DFT results

Q: What does DFT-PBEsol give for CoNiSi2 [P4/mmm]?
A: The cell volume V (4 atoms) is 42.60 Å³ and the volume per atom is 10.65 Å³.

Q: What does r2SCAN+D3(BJ) give for AlSCl [R3m]?
A: The unit cell volume (hexagonal axes) is 206.5 Å³ and the number of atoms in the cell is 9.